First-principles data

YZn11Ge (space group C2/m) was studied in r2SCAN, where its hyperbolic bandwidth equals 0.00 eV and its mean imaginary dielectric constant ε₂ due to interband transitions at wavelengths of 800 to 2500 nm equals 56.
K3CrPu3S8 (space group R-3m) was studied in r2SCAN+rVV10, where its D(EF) equals 0.51 per eV per atom.
Within r2SCAN, Mo2NiB2 (space group P4/mbm) is found to have a spectral reflectance R(λ) at 450 nm of 54 %, a spectral reflectance R(λ) at 550 nm of 53 %, a spectral reflectance R(λ) at 633 nm of 57 % and a spectral reflectance R(λ) at 650 nm of 59 %.
Within r2SCAN with HSE06 band edges, a gallium interstitial (Ga_i) in InGaN2 (space group I-42d) (remark: further charges may be stable) is found to have a (2+/3+) CTL above the VBM of 1.41 eV, a (2+/3+) CTL below the CBM of 0.09 eV, a (+/2+) CTL above the VBM of 1.46 eV, a (+/2+) CTL below the CBM of 0.04 eV, a (0/+) CTL above the VBM of 1.49 eV and a (0/+) CTL below the CBM of 0.01 eV.
Vanadium hopping between interstitial positions in diamond-cubic Ge (doubly positive, unpaired electrons: 3) was studied in r2SCAN, where its ΔEm for three-dimensional migration equals 1.01 eV.
HfZr2B6 (space group P6/mmm) was studied in r2SCAN, where its mean imaginary dielectric constant ε₂ due to interband transitions at wavelengths of 800 to 2500 nm equals 25.
Within r2SCAN, Ca2LaCu2Zn2Si4 (space group Immm) is found to have a principal EFG component Vzz at the Ca site of -0.81 ×10²¹ V/m², an EFG asymmetry parameter η at the Ca site of 0.50, a modulus of the calcium nuclear quadrupole coupling e²Qq/h of 0.804 MHz, a highest pure quadrupole resonance frequency of calcium of 0.168 MHz, a principal EFG component Vzz at the La site of 5.54 ×10²¹ V/m² and an EFG asymmetry parameter η at the La site of 0.63.
BaSrCdBr6 (space group Imm2) was studied in HSE06 (remark: without LO-TO splitting), where its highest Γ-point phonon frequency equals 148 cm⁻¹.
CuAl2Se4 (space group P-42m) was studied in r2SCAN-L, where its average DOS within approximately ±0.4 eV of the Fermi level equals 0.538 states/eV per atom.
Cs2AcF6 (space group P-62m) was studied in r2SCAN, where its minimum Ac–F interatomic distance equals 2.51 angstrom and its minimum Cs–F interatomic distance equals 2.95 angstrom.
Within DD-RSH-CAM, a nitrogen atom occupying a sulfur lattice site (NS) in SrLaAgSe2S (space group Cmcm) (remark: further charges may be stable) is found to have a (-/0) CTL above the VBM of 0.62 eV and a (-/0) CTL below the CBM of 1.93 eV.
RbMnSb (space group P4/nmm) was studied in r2SCAN+rVV10 and PBEsol+U, where its highest LO frequency of the IR-active modes equals 196 cm⁻¹.
Within r2SCAN, Rh7Ir (space group Fm-3m) is found to have a ΔEf of 0.0 eV per atom.
Hf2Ni on H-terminated diamond(001) was studied in r2SCAN, where its specific interface energy γi equals 2.11 J m-2.
Within r2SCAN, the Ag3In8Ga (001) surface (space group P422) is found to have a surface energy σ of 0.6 J m-2.
ZrTe3O8 (space group Ia-3) was studied in r2SCAN shifted to the HSE06 gap, where its photon energy at which the direct absorption coefficient reaches 10 μm⁻¹ equals 5.31 eV, its α_direct at λ = 589 nm equals 0.00 per μm and its limiting efficiency of a 0.5-micrometre-thick solar cell based on the direct absorption spectrum equals 0.0 %.
The (001) surface of In5PAs4 (space group I4/mmm) (14.0 Å film) was studied in optPBE-vdW, where its E_vac − EF equals 4.7 eV.
Within r2SCAN, Sc4Ta2Sn3C3 (space group C2/c) is found to have an intraband plasma frequency of 3.32 eV, a square root of the mean-square Fermi velocity of 4.55 ×10⁵ m/s, an interconnect figure of merit ρλ of 22.2 ×10⁻¹⁶ Ω m², a plasma frequency along the direction where it is lowest of 2.13 eV, a plasma frequency along the direction where it is highest of 3.82 eV and a best-axis ρλ of 17.9 ×10⁻¹⁶ Ω m².
Within r2SCAN+rVV10, K2TaCl6 (space group I4/mmm) is found to have an unsigned on-site spin magnetic moment (Ta, w/ SOC) of 0.50 μB.
Within r2SCAN, Mg2Pd2Pt4B (space group I4/mmm) is found to have a bulk modulus B of 186 GPa.
Within r2SCAN, YPt5 (space group P6/mmm) is found to have a bulk modulus B of 207 GPa.
Within r2SCAN shifted to the HSE06 gap, RbK2GdTa2O8 (space group P-3m1) is found to have a long-wavelength refractive index of 1.76, an optical dielectric constant of 3.08, a real refractive index (589 nm) of 1.78, a long-wavelength birefringence of 0.059, a Δn at 589 nm of 0.062 and a νd of 43.
KHg2AlS4 (space group I222) (at 1 GPa) was studied in PBEsol, where its lowest zone-centre optic mode frequency (negative when imaginary) equals 38.96 cm⁻¹, its relative permittivity εr (electronic contribution, averaged over directions) equals 6.025 and its isotropically averaged refractive index n(λ → ∞) equals 2.455.
Within HSEsol+SOC, the In2BiTe (001) surface (space group Cmcm) (12.3 Å thick layer) (remark: doubtful: the gap is so narrow that the bands may be crossed or inverted) is found to have a theoretical energy gap of 0.1 eV.